Q: What does r²SCAN give for gallium-site cadmium next to nitrogen-site carbon in wurtzite GaN?
A: The metastable transition level above valence band (+3/+2) is -0.20 eV, the metastable transition level above valence band (+2/+1) is 0.95 eV, the metastable transition level above valence band (+1/0) is -0.07 eV and the metastable transition level above valence band (0/-1) is 0.38 eV.

Q: What does r²SCAN give for silicon-site arsenic in quartz (SiO2) [P3221, #154]?
A: The metastable transition level above valence band (+1/0) is 3.43 eV and the metastable transition level above valence band (0/-1) is 3.50 eV.